Computed values

r²SCAN predicts that MoCo3Si2 in P4/mmm has a bulk elastic modulus of 254 GPa.
r2SCAN+rVV10 shifted to the HSE06 gap gives C12H20O5 in C2 a long-wavelength refractive index of 1.61, an ε_inf of 2.60, an index of refraction n for 589 nm light of 1.63, a long-wavelength birefringence of 0.101, a double refraction for 589 nm light of 0.111 and an Abbe no. of 54.
r2SCAN+D3(BJ) predicts that a freestanding sheet of 16H polytype of CdI2 in P63mc (3-layer) has an E_vac − E_CBM of 3.82 eV.
r²SCAN gives Na3H5Se4O16 in P-1 a formation energy from the elements of -1.05 eV atom⁻¹.